First-principles data

[r2SCAN] Mg4Au3Ge (P4/mmm, no. 123): states at the Fermi level per eV per atom of its element (Au 5d) = 0.043, states at the Fermi level per eV per atom of its element (Ge 4s) = 0.061, states at the Fermi level per eV per atom of its element (Ge 4p) = 0.49
[r2SCAN] Sr2CrNbO6 (C2/m, no. 12) (remark: not the ground state): largest spin moment on one atom = 2.484 μB
[r2SCAN+rVV10] GdPSe2S2 (P-1) (remark: Some of its fitted couplings may be false, so none of these values can be relied on): mean spins with what they induce (Gd) = 7 μB
[r2SCAN] ordered TiIn0.8Al0.2 (P4/mmm, no. 123): density = 6.50 g/cm³, energy above competing phases = 5 meV/atom, cohesive energy = 3.96 eV/atom, states at Fermi level = 0.59 per eV per atom
[r2SCAN] Ti2MnNiPd2Al2 (P-4m2, no. 115): electrons per atom (filled shells, Ti 3d) = 2.8, band centre from the Fermi level (filled shells, Ti 3d) = -2.50 eV, electrons per atom (filled shells, Mn 3d) = 6.1, band centre from the Fermi level (filled shells, Mn 3d) = -1.43 eV, electrons per atom (filled shells, Ni 3d) = 8.9, band centre from the Fermi level (filled shells, Ni 3d) = -2.10 eV
[r2SCAN+rVV10] Na2UGeSe4 (P2/m, no. 10): electrons per atom (filled shells, Se 4p) = 4.6, band centre from the valence band top (filled shells, Se 4p) = -2.72 eV
[r2SCAN] L10 VIr (P4/mmm, no. 123): largest spin moment within a sphere = 0.67 μB
[r2SCAN] NbO(AsO4) (Pna21, no. 33): bulk modulus = 56 GPa
[r2SCAN+rVV10] C11H14O3S2 (P21): elastic constant (C46) = -2.2 GPa
[MACE-MPA-0 (machine-learned potential)] Ag3AsO3 (R3c, no. 161): volume = 14.7 Å³/atom
[HSE06 + spin-orbit coupling] YScIn2O6 (R3, no. 146), conduction electrons: highest power factor over relaxation time (300 K) = 2.6 ×10¹⁰ W/(m K² s), highest power factor over relaxation time (600 K) = 7.1 ×10¹⁰ W/(m K² s), highest power factor over relaxation time (900 K) = 13 ×10¹⁰ W/(m K² s)
[r2SCAN+rVV10] Fddd TiSi2(111) on a Pm-3m NdZn(110) substrate: work of separation = 2.41 J/m², shortest distance across = 2.44 Å, contact potential = 1.17 eV
[r2SCAN+rVV10] NaPb2ICl4 (C2/m, no. 12): energy above hull = 34 meV/atom, cohesive energy = 3.22 eV/atom, density = 5.32 g/cm³, formation energy with spin-orbit coupling = -1.389 eV/atom
[PET-OMat-S (machine-learned potential)] Ir3Mg4 (R-3m) (remark: doubtful: it relaxed to a cell whose proportions differ from the given one's by over 8%): formation energy = -0.17 eV/atom
[r2SCAN+D3(BJ)] Mg2SnSiN4 (I-4): mean electron effective mass = 0.27 m_e
[r2SCAN] Ca5GeSi2 (I4/mcm, no. 140): volume = 27.1 Å³/atom
[r2SCAN] Ti3NbPd2 (P4/mmm, no. 123): formation energy = -0.36 eV/atom
[r2SCAN+rVV10] YSb3Te6 (P21/m, no. 11), (100) facet: surface energy = 0.28 J/m2
[r2SCAN+U and HSE06] MgMn2Si4O12 (C2, no. 5): electronic permittivity = 3.20, ionic permittivity = 4.58, refractive index = 1.79, birefringence = 0.125, reflectance below the gap = 0.080, electronic polarisability = 20.9 Å³ per formula unit
[r2SCAN with HSE06 band edges] BaMo4O8(PO4)2 (I-42m, no. 121), oxygen monovacancy (V(O)), site 8i at 0.13 0.13 0.59: transition level above valence band (+2/+1) = 0.34 eV, transition level below conduction band (+2/+1) = 2.87 eV, transition level above valence band (+1/0) = 1.18 eV, transition level below conduction band (+1/0) = 2.04 eV, transition level above valence band (0/-1) = 2.82 eV, transition level below conduction band (0/-1) = 0.39 eV
[LAK] Ba2FeBiO6 (Fm-3m, no. 225) (remark: not the ground state): density of states within about 0.2 eV of the Fermi level = 0.177 states/eV per atom, spin polarisation near the Fermi level = 31.04 %, largest spin moment on one atom = 3.224 μB
[r2SCAN] Cu2C3Se3 (P-1, no. 2), (111) facet: surface energy = 0.17 J/m2
[HSE06] LaAgTeS (R-3m): electronic permittivity = 7.45, refractive index = 2.73, birefringence = 0.006, reflectance below the gap = 0.215, electronic polarisability = 18.1 Å³ per formula unit
[r2SCAN] VFeRuGa (F-43m, no. 216): sunlight absorbed by an opaque piece = 38 %, daylight through a 10 nm film = 8 %, mean interband ε2 from 800 to 2500 nm = 25